Computed values

When ordered SnS0.25Te0.75 (space group C2/m, No. 12) is calculated with DFT (PBEsol), the volume per atom is 29 A^3/atom.
We ran r2SCAN meta-GGA on Ru2ZnP (space group Cmcm, No. 63) and found that its ρλ along the worst axis is 20.7 ×10⁻¹⁶ Ω m².